C11H12ClN3O (P-1) was studied in r2SCAN+rVV10, where its formation enthalpy equals -0.20 eV/atom.